Simulation summary

Crystal & Space group & Functional & Result \\
\hline
La3CuO6 & P2/m & MS-PBEl & hole eff. mass (directional harmonic avg.) 2.786 m0 \\
monoclinic In₂BaCl₂Br₂ & C2/m, no. 12 & r2SCAN+rVV10 & hole eff. mass (directional harmonic avg.) 1.094 m0; Voigt–Reuss–Hill shear modulus 4.65 GPa; Young's modulus (Voigt–Reuss–Hill average) 12.66 GPa; Poisson's ratio (Voigt–Reuss–Hill average) 0.361; polycrystalline P-wave velocity 2.331 km/s \\